Computed values

DFT-r2SCAN gives BiSc4N3 (space group P63/mmc) a bulk modulus of 143 GPa.
DFT-r2SCAN gives tetragonal V3Sc2C4 (space group I4/m, No. 87) a bulk modulus of 194 GPa.
r2SCAN+rVV10 predicts that monoclinic Ta2CrTe2Se4 (space group Pc, No. 7) has a bulk modulus of 41 GPa.
DFT-r2SCAN gives cubic Zn3Nb3N (space group Fd-3m, No. 227) a bulk modulus of 185 GPa.
DFT-r2SCAN gives Hf3CoRh2 (space group P4/mmm) a bulk modulus of 176 GPa.
PET-MAD-S 1.6 (machine-learned potential) predicts that cubic ordered Al0.25Ga0.75Te (space group Pm-3m, No. 221) has a bulk modulus of 56 GPa.
DFT-r2SCAN predicts that monoclinic IrCu2O5 (space group C2/c, No. 15) has a bulk modulus of 157 GPa.
DFT-r2SCAN predicts that triclinic W6VO12 (space group P1, No. 1) has a bulk modulus of 106 GPa.